First-principles data

MgSn2O3 (Pmm2), sheet, 1 layer by HSE06+D3 => cleavage energy 0.32 J m-2
NbReS₄ (No. 2), two-dimensional crystal, 1 ML by r2SCAN+D3(BJ) => cleavage energy 0.45 J m-2
Mo₂Se₃Te (No. 10), two-dimensional crystal, 1 ML by rev-vdW-DF2 => cleavage energy 0.36 J m-2
W₂S₃Te (No. 12), two-dimensional crystal, 2 ML by DFT (LDA) => cleavage energy 0.32 J m-2
Sb₆SSe₃Te₅ (No. 8), two-dimensional crystal, 2 ML by r2SCAN+D4 => cleavage energy 0.24 J m-2
HfTiS₂Se₂ (No. 6), two-dimensional crystal, 2 ML by r2SCAN+D3(BJ) => cleavage energy 0.39 J m-2
GaSF (No. 58), two-dimensional crystal, 4 ML by rVV10 => cleavage energy 0.46 J m-2
Ta2BSe2 (R-3m), sheet, 1 layer by rVV10 => cleavage energy 0.50 J m-2